Simulation summary

formula & symmetry & method & remark & bulk over shear modulus & longitudinal sound speed [km/s] & transverse sound speed [km/s] & mean sound speed [km/s] & Debye temperature [K] & minimum lattice thermal conductivity [W/(m K)] \\
\hline
Ca$_{3}$Pd$_{3}$Cu & No. 63 & DFT (r2SCAN) & metallic, and in good metals electrons carry most of the heat & 2.64 & 4.19 & 2.11 & 2.36 & 253 & 0.60 \\
Y6BiAs3P2 & C2/m & r2SCAN+rVV10 & metallic, and in good metals electrons carry most of the heat & 1.48 & 5.18 & 3.09 & 3.42 & 348 & 0.74 \\
Sr2Rh & Fm-3m & DFT (r2SCAN) & metallic, and in good metals electrons carry most of the heat & 2.77 & 3.23 & 1.59 & 1.79 & 167 & 0.35 \\
B$_{3}$CuIr$_{4}$ & Pmmm, no. 47 & DFT (r2SCAN) & metallic, and in good metals electrons carry most of the heat & 2.63 & 5.17 & 2.60 & 2.91 & 387 & 1.1 \\
Li2TeO3 & C2/c & r2SCAN+rVV10 & - & 1.22 & 3.79 & 2.38 & 2.62 & 330 & 0.85 \\
Nb$_{3}$PdCu & No. 107 & DFT (r2SCAN) & metallic, and in good metals electrons carry most of the heat & 2.79 & 5.42 & 2.67 & 3.00 & 353 & 0.94 \\
Pt$_{2}$O$_{3}$F$_{2}$ & No. 2 & DFT (r2SCAN) & - & 2.54 & 4.53 & 2.30 & 2.58 & 342 & 1.0 \\
La$_{2}$Pt$_{3}$Ga$_{6}$ & No. 189 & DFT (r2SCAN) & metallic, and in good metals electrons carry most of the heat & 3.79 & 3.78 & 1.67 & 1.88 & 206 & 0.54 \\
Sc$_{3}$Ir$_{2}$In$_{4}$ & No. 174 & DFT (r2SCAN) & metallic, and in good metals electrons carry most of the heat & 2.00 & 4.27 & 2.34 & 2.61 & 286 & 0.67 \\
Sr$_{3}$GeO$_{5}$ & No. 108 & DFT (r2SCAN) & - & 1.60 & 5.40 & 3.15 & 3.49 & 423 & 1.1 \\
V$_{3}$Ni$_{12}$Al & No. 187 & DFT (r2SCAN) & metallic, and in good metals electrons carry most of the heat & 2.21 & 6.58 & 3.50 & 3.91 & 525 & 1.5 \\
Ba2Se3S & P1 & r2SCAN+rVV10 & - & 2.77 & 3.39 & 1.67 & 1.88 & 176 & 0.37 \\